Computed values

cubic MgO [Fm-3m], scandium atom occupying a magnesium lattice site complexed with a vacancy on the oxygen sublattice by HSE06 → binding energy (positive if they attract) (Sc_Mg(+1) + v_O(+2) → Sc_Mg–v_O(+3)) -1.28 eV, binding energy (positive if they attract) (Sc_Mg(+1) + v_O(+1) → Sc_Mg–v_O(+2)) -0.63 eV, binding energy (positive if they attract) (Sc_Mg(+1) + v_O(0) → Sc_Mg–v_O(+1)) -0.01 eV, binding energy (positive if they attract) (Sc_Mg(0) + v_O(0) → Sc_Mg–v_O(0)) 0.54 eV
tetragonal Cu2CdGeSe4 by GW (G₀W₀@HSE06) → quasiparticle weight at valence top 0.74, quasiparticle weight at conduction bottom 0.78
ScRh4Zn3 [R-3m] by r2SCAN → absorption of a small sphere in water (400 to 700 nm) 16 μm²/μm³, absorption of a small sphere in water (700 to 1350 nm) 7.0 μm²/μm³
monoclinic Ca2Zr3O8 [C2/m], cerium atom occupying a calcium lattice site by r2SCAN with HSE06 band edges (remark: further charges may be stable) → emission width at 300 K (hole capture at charge +1) 0.64 eV
monoclinic Tl2NpCl4F2 [C2/m] by r2SCAN+rVV10 → hole mass (at 2° from c) 18 m_e, hole mass (along b) 33 m_e
hexagonal VGe2 [P6222] by r2SCAN → volume 14.4 Å³/atom
Ti4SiB [P4/mcc] by r2SCAN → interband ε2 (0.5 eV) 57, interband ε2 (0.75 eV) 39, interband ε2 (1 eV) 30, interband ε2 (1.25 eV) 24, interband ε2 (1.5 eV) 17, interband ε2 (2 eV) 18
hexagonal Ca3Ag3Sb2P [P-62m] by r2SCAN → shear modulus 35.0 GPa, Young's modulus 87.5 GPa, Poisson ratio 0.25, density 5.67 g/cm³, hydrostatic bulk modulus 58.7 GPa, universal anisotropy index 0.00
tetragonal BaAl2 [P4/nmm] by r2SCAN → calculated band gap 0.00 eV
monoclinic NaCaCrVO4 [P2/m] by r2SCAN → density 4.41 g/cm³, energy above competing phases 53 meV/atom, cohesive energy 5.32 eV/atom
Ir5InAl4 [P4/mmm] by r2SCAN (remark: metallic, and in good metals electrons carry most of the heat) → electronic thermal conductivity by Wiedemann Franz at 300 K 100 W/(m K), bulk over shear modulus 2.09, longitudinal sound speed 5.24 km/s, transverse sound speed 2.83 km/s, mean sound speed 3.16 km/s, Debye temperature 390 K, minimum lattice thermal conductivity 1.0 W/(m K)
monoclinic Cs3Sr2US6 [C2/m] by r2SCAN+rVV10 shifted to the HSE06 gap → onset of direct absorption at 1 per μm 3.56 eV, calculated onset above band gap 0.73 eV, onset of direct absorption at 10 per μm 3.75 eV, direct absorption at 589 nm 0.00 per μm, efficiency of an ideal solar cell 0.5 μm thick by direct absorption 1.4 %
tetragonal Mg3ZnO4 [P4/mmm], (110)-oriented surface, terminated by Mg3ZnO4 over Mg3ZnO4 by r2SCAN → surface energy 1.02 J/m2
tetragonal HfNbGe [I4/mmm] by r2SCAN → unscreened plasma energy of free electrons 4.50 eV, least unscreened plasma energy over polarisations 3.93 eV, lowest plasmon 19.58 eV, sunlight absorbed by an opaque piece 43 %, daylight through a 10 nm film 19 %, width of hyperbolic range 0.00 eV
orthorhombic titanium monosilicide (210) on tetragonal Ca2ZnN2(001) by r2SCAN+rVV10 (remark: this method failed a lab check: work of separation) → work of separation 1.34 J/m²
Cr2Zn2Al7 [C2/m] by r2SCAN → elastic constant (C11) 174 GPa, elastic constant (C12) 53.7 GPa, elastic constant (C13) 42.6 GPa, elastic constant (C22) 177 GPa, elastic constant (C23) 55.0 GPa, elastic constant (C33) 205 GPa
monoclinic Sr(SCN)2 [C2/c], vacancy on the nitrogen sublattice, Δμ from equilibrium with the host's decomposition products by r2SCAN with HSE06 band edges (remark: further charges may be stable) → formation energy with Fermi level at valence band top (charge +1) 1.40 eV, formation energy with Fermi level at valence band top (charge 0) 3.54 eV, formation energy with Fermi level at valence band top (charge -1) 7.05 eV, formation energy with Fermi level at valence band top (charge -2) 10.53 eV, formation energy with Fermi level at valence band top (charge -3) 15.24 eV
orthorhombic BaPd4P2 [Cmmm] by r2SCAN → interband ε2 (3 eV) 10, interband ε2 (5 eV) 4.5
tetragonal Hf5Ru4Pd [P4/mmm] by r2SCAN → states at Fermi level with spin-orbit coupling 0.46 per eV per atom
monoclinic CuInTeS [Cc] by r2SCAN + spin-orbit coupling (remark: The undoped crystal's own electrons and holes change the coefficient by 10 μV/K or more up to 10¹⁸ per cm³ at 600 K and up to 10¹⁹ at 900 K, and the second set's often at heavier doping and lower temperature too. Those values, of which some even have their sign reversed, hang on the gap, and on giving electrons and holes the same relaxation time. r2SCAN usually makes a gap too narrow. HSE06 gives these bands a gap of 1.00 eV) → undoped conductivity over relaxation time (best conducting, 300 K) 0.00038 ×10¹⁸ per Ω m s, undoped conductivity over relaxation time (best conducting, 600 K) 0.069 ×10¹⁸ per Ω m s, undoped conductivity over relaxation time (best conducting, 900 K) 0.49 ×10¹⁸ per Ω m s, undoped conductivity over relaxation time (second, 300 K) 0.00031 ×10¹⁸ per Ω m s, undoped conductivity over relaxation time (second, 600 K) 0.058 ×10¹⁸ per Ω m s, undoped conductivity over relaxation time (second, 900 K) 0.42 ×10¹⁸ per Ω m s
orthorhombic V3Cr5 [Cmmm] by r2SCAN → log moment slope with log volume 2.88, hydrostatic bulk modulus 122 GPa
monoclinic Be2Ge2PSbAs2 [C2] by r2SCAN → hole mass (harmonic mean over directions) 0.168 m_e, shear modulus (Hill average) 55.70 GPa, Young's modulus (Hill average) 133.5 GPa, energy of mixing from Be2Ge2PAs3 and Be2Ge2PSb3 in the C2 structure 12.53 meV/atom, Poisson's ratio (Hill average) 0.199, longitudinal speed of sound in a polycrystal 5.599 km/s
orthorhombic Pt3Ge2(001) on tetragonal calcium chromate (100) by r2SCAN+rVV10 (remark: this method failed a lab check: work of separation) → work of separation 0.559 J/m²
tetragonal RbTcO2F4 [P-421m] by r2SCAN+rVV10 → volume 18.8 Å³/atom